r2SCAN+rVV10 shifted to the HSE06 gap gives Br5 Cs2 In1 (I4mm) a direct absorption edge (α = 1 μm⁻¹) of 3.81 eV, a calculated E_onset − Eg of 0.17 eV, a direct absorption edge (α = 10 μm⁻¹) of 4.45 eV, a linear absorption coefficient (direct transitions, 589 nm) of 0.00 per μm and a maximum theoretical PV efficiency for a 0.5-micrometer-thick absorber (direct absorption only) of 0.2 %.
r²SCAN gives TaRu3Si2 (P4/mmm) a formation enthalpy of -0.6 eV atom⁻¹.
r²SCAN gives the (01-15) surface of delafossite LuAgO2 (R-3m) (ending in half a plane of Ag over O, from the bulk band edges) a conduction band minimum below the vacuum level of 2.5 eV.
r²SCAN predicts that Ag4 Hf1 (I4/m) has an ε″ (interband, 0.5 eV) of 18, an ε″ (interband, 0.75 eV) of 22, an ε″ (interband, 1 eV) of 20, an ε″ (interband, 1.25 eV) of 43, an ε″ (interband, 1.5 eV) of 43 and an ε″ (interband, 2 eV) of 22.